Computed values

PaAsS4 (space group C2) / r2SCAN+rVV10 / volume per atom 25.3 A^3/atom